Calculated properties

La2ScAlO6 (I4/m) / HSE06 / computed bandgap 4.93 eV
CrCu5 (P4/mmm), on the lattice of CrNi5 / MS-B86bl / computed bandgap 0.00 eV
AgScTe3 (P21/m) / HSE06 / computed bandgap 0.15 eV
PbMgCdO4 (Imma) / HSE06 / computed bandgap 2.03 eV